Simulation summary

formula & space group & functional & result \\
\hline
Hf3 S8 Zr1 & R-3m, No. 166 & r2SCAN+rVV10 & mean phonon frequency (Hf) 110 cm-1; mean phonon frequency (Zr) 157 cm-1; mean phonon frequency (S) 261 cm-1 \\
B1 Co4 Y1 & P6/mmm, No. 191 & r²SCAN & mean phonon frequency (Y) 145 cm-1; mean phonon frequency (Co) 201 cm-1; mean phonon frequency (B) 503 cm-1 \\
Ca3 Ir1 N3 & Cmcm, No. 63 & r²SCAN & mean phonon frequency (Ca) 209 cm-1; mean phonon frequency (Ir) 140 cm-1; mean phonon frequency (N) 433 cm-1 \\
Al2 Ga2 Ge1 O8 & C2/m, No. 12 & r²SCAN & mean phonon frequency (Ga) 264 cm-1; mean phonon frequency (Al) 416 cm-1; mean phonon frequency (Ge) 284 cm-1; mean phonon frequency (O) 521 cm-1 \\
Zn2Sn2AsP3 & C2 & r²SCAN & mean phonon frequency (Zn) 148 cm-1; mean phonon frequency (Sn) 138 cm-1; mean phonon frequency (As) 179 cm-1; mean phonon frequency (P) 293 cm-1 \\
BaAl4Se7 & Pc & r2SCAN+rVV10 & mean phonon frequency (Ba) 49 cm-1; mean phonon frequency (Al) 318 cm-1; mean phonon frequency (Se) 142 cm-1 \\
Ca3Co(CN)3 & P63/m & r²SCAN & mean phonon frequency (Ca) 181 cm-1; mean phonon frequency (Co) 286 cm-1; mean phonon frequency (C) 736 cm-1; mean phonon frequency (N) 512 cm-1 \\
TlSbTe2 & R-3m & r2SCAN+rVV10 & mean phonon frequency 73 cm-1; Debye temperature of the mean phonon frequency 140 K; widest phonon gap 0 cm-1; zero point energy 13.6 meV/atom; isochoric specific heat at 298 K 0.170 J/(g K) \\